Simulation summary

HSE06 predicts that Si(001)/SiO2 interface with roughness and interstitial K (1.69 x 10^14 cm^-2) (remark: a nearly equal site gives another shift; includes band bending; a lone dopant may differ; an idealized interface; this method failed its lab check) has a potential step from the dopant (rise of SiO2's bands against Si's) of -3.02 eV. r²SCAN gives B in place of Si at the interface of CaF2 on Si(111) (0.49×10¹⁴ per cm²) (remark: includes band bending; an idealized interface; this method failed its lab check) a potential step from the dopant (rise of CaF2's bands against Si's) of 0.26 eV.